DFT results

| Formula | Symmetry | Method | Remark | Result |
|---|---|---|---|---|
| NaBr7 | P-1 | r2SCAN+rVV10 | - | calculated minimum direct band gap 1.92 eV |
| PdGeS | P213 | hybrid DFT (HSE06) | - | calculated minimum direct band gap 1.09 eV |
| Rb4H4Te2O10·10H2O | P-1 | hybrid DFT (HSE06) | - | calculated minimum direct band gap 5.30 eV |
| HfNH | F-43m | DFT (r2SCAN) | - | calculated minimum direct band gap 2.64 eV; calculated E_g^SOC 2.40 eV |
| CsLiPdF6 | P312 | hybrid DFT (HSE06) | - | calculated minimum direct band gap 4.61 eV; calculated E_g^SOC 4.49 eV |
| Cs2Mn(SO4)F3 | P2_1/c | hybrid DFT (HSE06) | - | calculated minimum direct band gap 3.68 eV |
| BiOSe | I4/mmm | hybrid DFT (HSE06) | - | calculated minimum direct band gap 1.28 eV; calculated E_g^SOC 0.86 eV; calculated SOC-corrected minimum direct gap 0.99 eV |
| C4H10DyN3O12 | P-1 | r2SCAN+rVV10 | 4f levels left out | calculated minimum direct band gap 3.67 eV |